Pt3NiS8 (R-3m)
functional: rev-vdW-DF2
cell volume (hexagonal axes, Z = 3): 691.8 Å³

Ni3Si (Pm-3m)
functional: PBE0
volume of the unit cell: 41.40 Å³
number of atoms in the cell: 4

FeCu2Al4 (I4/mmm)
functional: r2SCAN
volume of the unit cell (Z = 2): 192.0 Å³

HgRuP2 (R3m)
functional: SevenNet-l3i5 (machine-learned potential)
unit cell volume (hexagonal axes, Z = 3): 250.0 Å³
volume per atom: 20.84 Å³

TaNb2C3 (Immm)
functional: PBE
unit cell volume: 134.8 Å³
number of atoms in the cell: 12
volume per atom: 11.23 Å³

Pb2HfSnO6 (P4/mmm)
functional: PBE
unit-cell volume (10 atoms): 141.8 Å³

ScNbZr6 (P-6m2)
functional: r2SCAN
unit cell volume (Z = 1): 182.4 Å³

CuZn2O3 (Cm)
functional: MACE-MPA-0 (machine-learned potential)
unit cell volume: 293.8 Å³
number of atoms in the cell: 24
volume per atom: 12.24 Å³

LaMgIr2Ga2 (P-3m1)
functional: r2SCAN
unit cell volume (6 atoms): 114.4 Å³

ScHfNi2 (Cmmm)
functional: HSE06
unit cell volume (Z = 2): 126.5 Å³

Li4Mn2Ti3V3O16 (P1)
functional: r2SCAN+U
unit-cell volume: 293.7 Å³
number of atoms in the cell: 28

FeCoPd6 (P4/mmm)
functional: EAM (force field)
volume of the unit cell: 112.0 Å³
number of atoms in the cell: 8